Simulation summary

| formula | functional | conventional cell volume (Z = 2) [Å³] |
|---|---|---|
| cassiterite (tin dioxide) | PET-OMAD-S+D3(BJ) (machine-learned potential) | 72.08 |